Simulation summary

| crystal | symmetry | functional | spectral reflectance R(λ) at 450 nm [%] | spectral reflectance R(λ) at 550 nm [%] | spectral reflectance R(λ) at 633 nm [%] | spectral reflectance R(λ) at 650 nm [%] |
|---|---|---|---|---|---|---|
| intermetallic Y$_{2}$PdCu$_{3}$Al$_{4}$ | P-4m2 | r²SCAN | 41 | 54 | 68 | 69 |
| intermetallic ZnInGa | C2/m | r²SCAN | 85 | 84 | 83 | 83 |
| intermetallic V$_{3}$W$_{2}$Mo$_{3}$ | Immm | r²SCAN | 58 | 57 | 60 | 60 |
| intermetallic Sc$_{2}$RhIr | P4/mmm | r²SCAN | 31 | 50 | 63 | 65 |
| Pt8InAl2 | C2/m | r²SCAN | 55 | 60 | 62 | 63 |
| lonsdaleite-type Sn | - | r²SCAN | 59 | 50 | 47 | 46 |
| intermetallic Ba$_{3}$Pd$_{2}$Ag$_{4}$ | C2/m | r²SCAN | 42 | 46 | 49 | 49 |
| intermetallic YScNiRh | F-43m | r²SCAN | 36 | 37 | 47 | 48 |
| intermetallic Y$_{2}$HfRh$_{3}$ | P-3m1 | r²SCAN | 34 | 42 | 49 | 49 |
| intermetallic Mg$_{3}$IrPd$_{2}$In$_{3}$ | P-62m | r²SCAN | 49 | 57 | 67 | 69 |
| Pd6BiTe | P4/mmm | r²SCAN | 59 | 62 | 64 | 64 |
| intermetallic Mg$_{3}$AgSn$_{2}$ | P4/mmm | r²SCAN | 78 | 80 | 81 | 82 |
| LaMgIn4O8 | R3m | r²SCAN | 7 | 6 | 4 | 5 |